First-principles data

Q: What does r²SCAN+rVV10 give for amorphous Si oxynitride with 49% N (remark: a learned potential made the glass)?
A: The harmonic heat capacity at 500 K is 0.962 J/(g K) and the harmonic heat capacity at 600 K is 1.03 J/(g K).

Q: What does r²SCAN+rVV10 give for amorphous C51Si31H18 at 2.512 g/cm³ (remark: a learned potential made the glass)?
A: The harmonic heat capacity at 500 K is 1.15 J/(g K) and the harmonic heat capacity at 600 K is 1.26 J/(g K).

Task: estimate the r²SCAN+rVV10 result for a-Ta0.71Al0.17Y0.12O2.21 (remark: a learned potential made the glass).
Answer: harmonic heat capacity at 500 K 0.391 J/(g K) and harmonic heat capacity at 600 K 0.406 J/(g K)

Task: estimate the r²SCAN+rVV10 result for a-Ge0.26As0.05Sb0.13Se0.56 (remark: a learned potential made the glass).
Answer: harmonic heat capacity at 100 K 0.213 J/(g K), harmonic heat capacity at 150 K 0.253 J/(g K), harmonic heat capacity at 200 K 0.272 J/(g K), harmonic heat capacity at 250 K 0.281 J/(g K), harmonic heat capacity at room temperature 0.287 J/(g K) and harmonic heat capacity at 400 K 0.293 J/(g K)

Task: estimate the r²SCAN+rVV10 result for amorphous Hf50Al39Si11 oxynitride with 13% N (remark: a learned potential made the glass).
Answer: harmonic heat capacity at 500 K 0.445 J/(g K) and harmonic heat capacity at 600 K 0.465 J/(g K)

Task: estimate the r²SCAN+rVV10 result for a-Si0.5B0.25Li0.25O1.5 (remark: a learned potential made the glass).
Answer: harmonic heat capacity at 500 K 1.14 J/(g K) and harmonic heat capacity at 600 K 1.22 J/(g K)

Q: What does r²SCAN+rVV10 give for a-Ga0.41Sn0.38Zn0.21O1.585 (remark: a learned potential made the glass)?
A: The harmonic heat capacity at 500 K is 0.510 J/(g K) and the harmonic heat capacity at 600 K is 0.527 J/(g K).